DFT results

Formula & Space group & Functional & Remark & Result \\
\hline
trigonal LiTiTe$_{2}$ & P$\bar{3}$m1 & revTPSS & - & volume of the unit cell (4 atoms) 91.65 Å³ \\
La4RuCu3 & Pmm2 & PET-OMAD-S (machine-learned potential) & doubtful: it relaxed to a cell whose proportions differ from the given one's by over 8% & cell volume V (Z = 1) 186.0 Å³ \\
hexagonal HfAgNiAl & P6$_{3}$mc & r²SCAN & - & volume of the unit cell 129.3 Å³; number of atoms in the cell 8; volume per atom 16.16 Å³ \\
orthorhombic WCoSi & Pnma & r²SCAN & - & conventional cell volume (12 atoms) 148.2 Å³; volume per atom 12.35 Å³ \\
monoclinic C$_{4}$O$_{2}$N$_{4}$S$_{2}$ & C2/m & PBE+D3 & - & unit cell volume 346.1 Å³; number of atoms in the cell 24 \\
tetragonal ScRhCu$_{2}$ & I4/mmm & LDA & - & unit cell volume (8 atoms) 105.6 Å³ \\
Hf2Ta2Te3SSe4 & Cm & r2SCAN+D3(BJ) & - & cell volume 607.7 Å³; number of formula units Z 2 \\
GeBi2Se4 & I-4m2 & SevenNet-l3i5 (machine-learned potential) & - & cell volume V 394.8 Å³; number of atoms in the cell 14 \\
hexagonal TaPbSe$_{2}$ & P$\bar{6}$m2 & PET-MAD-S 1.6 (machine-learned potential) & - & volume of the unit cell (Z = 1) 99.17 Å³; volume per atom 24.79 Å³ \\
rhombohedral Sc$_{8}$CTe$_{3}$S$_{3}$ & R$\bar{3}$m & r²SCAN & - & unit cell volume (hexagonal axes) 978.8 Å³; number of atoms in the cell 45; volume per atom 21.75 Å³ \\
Hf2Sn & P63/mmc & r2SCAN+rVV10 & - & unit cell volume 126.5 Å³; number of atoms in the cell 6; volume per atom 21.08 Å³ \\
Ti3Co3Ge2Si & P-62m & MACE-MPA-0 (machine-learned potential) & - & volume of the conventional unit cell 121.4 Å³; number of atoms in the cell 9 \\
CuCdSCl & Pmmn & r2SCAN+rVV10 & - & cell volume (8 atoms) 173.2 Å³; volume per atom 21.65 Å³ \\
tetragonal BaTl$_{2}$Te$_{4}$ & P4/nbm & PET-OMAD-S (machine-learned potential) & - & volume of the conventional unit cell 513.0 Å³; number of formula units Z 2; volume per atom 36.64 Å³ \\
monoclinic Sr$_{2}$BiI & C2/c & r2SCAN+rVV10 & - & conventional cell volume (Z = 8) 1273 Å³; volume per atom 39.78 Å³ \\
rhombohedral Ca$_{2}$PI & R$\bar{3}$m & HSE06 & - & volume of the unit cell (hexagonal axes, Z = 3) 358.2 Å³; volume per atom 29.85 Å³ \\
triclinic Cu$_{2}$ZnSiTeSe$_{3}$ & P1 & r²SCAN & - & unit-cell volume 179.5 Å³; number of atoms in the cell 8; volume per atom 22.44 Å³ \\
monoclinic MoWS$_{2}$Se$_{2}$ & P2/m & HSE06+D3 & - & volume of the conventional unit cell 228.1 Å³; number of atoms in the cell 12; volume per atom 19.01 Å³ \\
AuNi & Pm-3m & PBEsol & - & volume of the unit cell 27.24 Å³; number of atoms in the cell 2 \\
tetragonal GeSnSTe & P4/mmm & SCAN & - & unit cell volume (4 atoms) 104.1 Å³ \\
tetragonal TiCoNi$_{2}$Ge$_{2}$ & P4mm & r²SCAN & - & volume of the unit cell 79.63 Å³; number of formula units Z 1; volume per atom 13.27 Å³ \\
Sr2Zn3Al5 & P-4m2 & PET-MAD-S 1.6 (machine-learned potential) & - & unit cell volume (Z = 1) 209.9 Å³ \\
tetragonal Ni$_{4}$IrGa$_{5}$ & P4/mmm & r²SCAN & - & unit-cell volume (Z = 1) 123.3 Å³ \\
rhombohedral Pt$_{2}$Se$_{3}$ & R$\bar{3}$m & r2SCAN+rVV10 & - & cell volume (hexagonal axes) 607.5 Å³; number of atoms in the cell 30 \\